Calculated properties

Crystal  Symmetry  Functional  Result  experimental value
NaAlO2  I-42d  r2SCAN  formation energy -2.86 eV per atom  NaAlO2 (Pna21): formation enthalpy = -1133 kJ/mol (298 K)
HfSb(1 0 0) surface  P2₁3  r2SCAN  work function 4.05 eV  -